SrAu2GeSe4 (I222) | r2SCAN+rVV10 | C44 5.5 GPa | C55 14.1 GPa | C66 8.5 GPa
Au4Sb (I4/m) | r²SCAN | C16 3.8 GPa
LaYZn2Ga2 (P-3m1) | r²SCAN | C11 164 GPa | C12 34.2 GPa | C13 45.9 GPa | C33 96.2 GPa | C44 57.4 GPa | C14 4.1 GPa
TaW (P4/nmm) | r²SCAN | C11 417 GPa | C12 187 GPa | C13 179 GPa | C33 374 GPa | C44 96.3 GPa | C66 101 GPa
CoSF (P2/m) | r²SCAN | C44 29.1 GPa | C55 61.0 GPa | C66 59.3 GPa | C15 3.4 GPa | C25 -0.7 GPa | C35 9.4 GPa
NiIr2 (C2/m) | r²SCAN | C11 482 GPa | C12 209 GPa | C13 244 GPa | C22 534 GPa | C23 189 GPa | C33 463 GPa
SrAu2 (Imma) | r²SCAN | C11 110 GPa | C12 33.2 GPa | C13 80.0 GPa | C22 62.1 GPa | C23 34.4 GPa | C33 108 GPa
YGaSn2 (I4/mmm) | r²SCAN | C11 97.0 GPa | C12 59.1 GPa | C13 39.3 GPa | C33 121 GPa | C44 42.2 GPa | C66 49.2 GPa
Mg6ZnCoO8 (P4/mmm) | r2SCAN+U | C11 303 GPa | C12 109 GPa | C13 109 GPa | C33 302 GPa | C44 137 GPa | C66 137 GPa
VMnNi4 (C2/m) | r²SCAN | C11 335 GPa | C12 125 GPa | C13 90.0 GPa | C22 328 GPa | C23 89.1 GPa | C33 360 GPa
H-LaBO3 | r²SCAN | C46 9.1 GPa
Ta4NbMo (C2/m) | r²SCAN | C46 -4.3 GPa
FrTaB2O6 (Pmn2_1) | r²SCAN | C11 236 GPa | C12 59.7 GPa | C13 119 GPa | C22 114 GPa | C23 53.4 GPa | C33 231 GPa
Y5S7 (C2/m) | r²SCAN | C44 25.9 GPa | C55 41.0 GPa | C66 57.1 GPa | C15 -6.2 GPa | C25 -1.8 GPa | C35 0.9 GPa
TiNiIrPt (Pmmm) | r²SCAN | C11 381 GPa | C12 203 GPa | C13 180 GPa | C22 396 GPa | C23 187 GPa | C33 398 GPa
Y8AsTe4S3 (R-3m) | r2SCAN+rVV10 | C11 138 GPa | C12 41.5 GPa | C13 56.0 GPa | C33 130 GPa | C44 62.6 GPa | C14 -24.3 GPa
AgNiCo3O8 (C2/m) | r2SCAN+U | C11 264 GPa | C12 83.2 GPa | C13 51.5 GPa | C22 272 GPa | C23 51.0 GPa | C33 99.3 GPa
SnS (Cmc2_1) | r2SCAN+rVV10 and r2SCAN | C44 18.5 GPa | C55 38.0 GPa | C66 21.0 GPa
MgZnNiMnTi4O12 (P1) | r2SCAN+U | C44 68.9 GPa | C55 79.3 GPa | C66 77.4 GPa | C14 -26.8 GPa | C15 1.3 GPa | C16 2.9 GPa
ZrTa2Ga (Cmcm) | r²SCAN | C44 65.7 GPa | C55 92.3 GPa | C66 53.0 GPa
CdAsP (I2_12_12_1) | r²SCAN | C11 101 GPa | C12 31.1 GPa | C13 39.6 GPa | C22 52.6 GPa | C23 41.1 GPa | C33 64.2 GPa
Ba6BiSb2As (P2_1/c) | r2SCAN+rVV10 | C46 -0.7 GPa
Ba2MgAs2 (Cmc21) | r2SCAN+rVV10 | C11 79.4 GPa | C12 22.2 GPa | C13 25.3 GPa | C22 60.0 GPa | C23 29.1 GPa | C33 57.4 GPa
Y8As3PTe4 (R-3m) | r2SCAN+rVV10 | C11 138 GPa | C12 36.8 GPa | C13 52.3 GPa | C33 121 GPa | C44 63.0 GPa | C14 -22.0 GPa